Computed values

We ran RPBE on AsNiO₆V [Cc] (remark: another spin order may be lower) and found that its total magnetic moment is 2.00 μB per formula unit.
When LiMo₂O₈Y [P1̄] is calculated with r²SCAN, the total magnetic moment is 0.00 μB per formula unit.
When NiSb₂U [P4/nmm] is calculated with LDA (remark: not the ground state), the total magnetic moment is 1.54 μB per formula unit.
We ran r²SCAN on CCa₃O₅ [Pnma] and found that its total magnetic moment is 0.00 μB per formula unit.
We ran HSE06+D3 on Pb18MnTiO22 [I4] (remark: the magnetic order is undecided) and found that its total magnetic moment is 3.00 μB per formula unit.
When CuOPU [P4/nmm] is calculated with PBEsol+SOC (remark: doubtful; other calculations of this phase find no net moment), the total magnetic moment is 1.44 μB per formula unit.
We ran PBEsol on Au₂CeGa₂ [I4/mmm] (remark: doubtful; another spin order may be lower) and found that its total magnetic moment is 0.76 μB per formula unit.
We ran r²SCAN on BaCa₆Sr₅ [Immm] and found that its total magnetic moment is 1.53 μB per formula unit.